Simulation summary

[LDA] NbZr3N4 (space group Pm-3m), on the lattice of Ti3NbN4: density of states within about 0.2 eV of the Fermi energy = 0.313 states/eV per atom
[HSE12s] Co2YB2 (space group I4/mmm), on the lattice of YCo2P2: density of states within about 0.2 eV of the Fermi energy = 0.253 states/eV per atom
[HSE06] AlAuZr (space group P6_3/mmc): density of states within about 0.2 eV of the Fermi energy = 0.427 states/eV per atom, modulus of rigidity (Hill average) = 76.50 GPa, VRH Young's modulus = 193.4 GPa, elastic stiffness constant C11 = 262.5 GPa, elastic stiffness constant C12 = 90.73 GPa, elastic stiffness constant C13 = 96.18 GPa
[vdW-DF-C09] In2Co2Rh4BC (space group I4/mmm): density of states within about 0.2 eV of the Fermi energy = 0.618 states/eV per atom, spin polarisation in the vicinity of the Fermi level = -43.33 %, largest atomic spin magnetic moment = 0.431 μ_B
[WC] PtRh2Co (space group I-4m2): density of states within about 0.2 eV of the Fermi energy = 1.436 states/eV per atom, mean Fermi speed = 2.990 10⁵ m/s, spin polarisation in the vicinity of the Fermi level = -17.86 %, largest atomic spin magnetic moment = 1.852 μ_B
[r²SCAN] AuTa4C2As (space group P-6m2), +1.6% biaxial strain in the (0001) plane (remark: doubtful: the average over energy may be far from the value at the Fermi level itself, and can even change the other way): density of states within about 0.2 eV of the Fermi energy = 0.291 states/eV per atom
[r²SCAN+rVV10] Mo2W2NbTa3 (space group Pmm2): density of states within about 0.2 eV of the Fermi energy = 0.693 states/eV per atom
[PBEsol] Nb2TiZr3Ge4 (space group Amm2), +4.5% shear strain between [001] and [010]: density of states within about 0.2 eV of the Fermi energy = 0.478 states/eV per atom, strain energy per atom = 10.70 meV atom⁻¹, shearing stress (τ) = 4.357 GPa
[r²SCAN] CoIrV6 (space group I4/mmm): density of states within about 0.2 eV of the Fermi energy = 0.890 states/eV per atom, spin polarisation in the vicinity of the Fermi level = 33.19 %, largest atomic spin magnetic moment = 1.553 μ_B
[PBEsol] PtPdGe (space group P6_3mc): density of states within about 0.2 eV of the Fermi energy = 0.343 states/eV per atom
[r²SCAN+SOC] Cu2BaAs2 (space group P4/nmm), +3.6% shear strain between [001] and [100]: density of states within about 0.2 eV of the Fermi energy = 0.389 states/eV per atom, strain energy per atom = 4.873 meV atom⁻¹, shearing stress (τ) = 2.152 GPa
[BEEF-vdW] CoFe4Si2 (space group R-3m): density of states within about 0.2 eV of the Fermi energy = 0.470 states/eV per atom, spin polarisation in the vicinity of the Fermi level = 5.04 %, largest atomic spin magnetic moment = 2.291 μ_B
[r²SCAN-L] Mn2CoPb (space group F-43m): density of states within about 0.2 eV of the Fermi energy = 0.738 states/eV per atom, mean Fermi speed = 2.859 10⁵ m/s, spin polarisation in the vicinity of the Fermi level = -43.04 %, largest atomic spin magnetic moment = 3.744 μ_B
[PBEsol] NiGe3S2Te2 (space group R-3m), on the lattice of SnGe3S2Te2: density of states within about 0.2 eV of the Fermi energy = 0.494 states/eV per atom, spin polarisation in the vicinity of the Fermi level = -23.38 %, largest atomic spin magnetic moment = 1.036 μ_B
[PBEsol] NiV, slab cut parallel to the (110) plane, about 9 Å thick ({100} on the underlying cubic axes), with Pd for the outermost Ni: density of states within about 0.2 eV of the Fermi energy = 1.353 states/eV per atom
[PBEsol] Zn2Cu6N (space group Fm-3m): density of states within about 0.2 eV of the Fermi energy = 0.375 states/eV per atom, modulus of rigidity (Hill average) = 40.96 GPa, VRH Young's modulus = 112.9 GPa, elastic stiffness constant C11 = 198.8 GPa, elastic stiffness constant C12 = 131.0 GPa, elastic stiffness constant C44 = 46.45 GPa
[r²SCAN+D3(BJ)-ATM] AlRuNb4N2 (space group P-6m2): density of states within about 0.2 eV of the Fermi energy = 0.493 states/eV per atom
[PBEsol] CuMo2Ti (space group F-43m): density of states within about 0.2 eV of the Fermi energy = 1.148 states/eV per atom, mean Fermi speed = 2.455 10⁵ m/s, modulus of rigidity (Hill average) = 39.55 GPa, VRH Young's modulus = 111.5 GPa, elastic stiffness constant C11 = 230.2 GPa, elastic stiffness constant C12 = 194.3 GPa
[r²SCAN] hexagonal HfB2, +3% uniaxial strain along [11-20], other dimensions held: density of states within about 0.2 eV of the Fermi energy = 0.095 states/eV per atom, strain energy per atom = 16.25 meV atom⁻¹, σ_uniaxial (tensile > 0) = 16.93 GPa
[vdW-DF3-opt1] Cu3PSe4 (space group P-43m): density of states within about 0.2 eV of the Fermi energy = 0.335 states/eV per atom
[r²SCAN+rVV10] Pt2Mo-type VNi2 (space group Immm), +3% uniaxial strain along [001], other dimensions held: density of states within about 0.2 eV of the Fermi energy = 0.807 states/eV per atom, mean Fermi speed = 3.639 10⁵ m/s, strain energy per atom = 12.10 meV atom⁻¹, σ_uniaxial (tensile > 0) = 11.23 GPa
[LDA] Ta2CSeTe, freestanding sheet: density of states within about 0.2 eV of the Fermi energy = 0.158 states/eV per atom
[HSE12s] Bi3Sr2 (space group Immm): density of states within about 0.2 eV of the Fermi energy = 0.401 states/eV per atom
[HSE06] B1 InSb: density of states within about 0.2 eV of the Fermi energy = 0.529 states/eV per atom, mean Fermi speed = 11.74 10⁵ m/s
[HISS] 2H-NbSe2 (space group P6_3/mmc), +4.5% biaxial strain in the (0001) plane, other dimensions held: density of states within about 0.2 eV of the Fermi energy = 0.890 states/eV per atom
[PBEsol] RuW6Ta (space group P4/mmm): density of states within about 0.2 eV of the Fermi energy = 0.704 states/eV per atom, modulus of rigidity (Hill average) = 129.3 GPa, VRH Young's modulus = 340.1 GPa, elastic stiffness constant C11 = 481.7 GPa, elastic stiffness constant C12 = 218.2 GPa, elastic stiffness constant C13 = 222.0 GPa
[PBEsol] ordered TaGa0.75Al0.25 (space group Pmm2): density of states within about 0.2 eV of the Fermi energy = 0.231 states/eV per atom, modulus of rigidity (Hill average) = 79.30 GPa, VRH Young's modulus = 207.4 GPa, Poisson's ratio νH in the Hill approximation = 0.308, longitudinal wave speed cL in a polycrystal = 4.795 km s⁻¹, vt (polycrystal) = 2.526 km s⁻¹
[BLYP] RuGeSi (space group P4/nmm): density of states within about 0.2 eV of the Fermi energy = 0.304 states/eV per atom, modulus of rigidity (Hill average) = 61.90 GPa, VRH Young's modulus = 156.7 GPa, elastic stiffness constant C11 = 181.1 GPa, elastic stiffness constant C12 = 94.61 GPa, elastic stiffness constant C13 = 50.67 GPa
[r²SCAN] Ga2ZnMgSr (space group I-4m2), +0.75% biaxial strain in the (110) plane: density of states within about 0.2 eV of the Fermi energy = 0.405 states/eV per atom, strain energy per atom = 0.766 meV atom⁻¹, average of the two in-plane principal stresses (tension taken as positive) = 0.766 GPa
[r²SCAN] hexagonal VSi2, -1% uniaxial strain along [0001]: density of states within about 0.2 eV of the Fermi energy = 0.525 states/eV per atom, strain energy per atom = 1.785 meV atom⁻¹, σ_uniaxial (tensile > 0) = -4.755 GPa
[rMS-RPBEl] GaInAg2Sr (space group Imm2): density of states within about 0.2 eV of the Fermi energy = 0.460 states/eV per atom
[LDA] BiAuCa (space group P6_3mc): density of states within about 0.2 eV of the Fermi energy = 0.194 states/eV per atom